r²SCAN+rVV10 shifted to the HSE06 gap run on CsTlSc2Br8 (R-3) finished: RI (long-wavelength limit) = 1.83, ε_inf = 3.34, refractive index at 589 nm = 1.88, Δn(λ → ∞) = 0.005, birefringence Δn at 589 nm = 0.006, V-number = 23
r²SCAN shifted to the HSE06 gap run on NaAgMoO4 (Pnma) finished: RI (long-wavelength limit) = 1.99, ε_inf = 3.94, refractive index at 589 nm = 2.04, Δn(λ → ∞) = 0.081, birefringence Δn at 589 nm = 0.100, V-number = 25
r²SCAN shifted to the HSE06 gap run on Chevrel-phase MgMo3Se4 (P-1) finished: RI (long-wavelength limit) = 3.40, ε_inf = 11.6, refractive index at 589 nm = 4.39, Δn(λ → ∞) = 0.133, birefringence Δn at 589 nm = 0.641, direct optical absorption onset E_onset at 1 μm⁻¹ = 2.05 eV
r²SCAN+rVV10 shifted to the HSE06 gap run on C12H18Br2 (P2_1/c) finished: RI (long-wavelength limit) = 1.70, ε_inf = 2.88, refractive index at 589 nm = 1.72, Δn(λ → ∞) = 0.120, birefringence Δn at 589 nm = 0.130, V-number = 51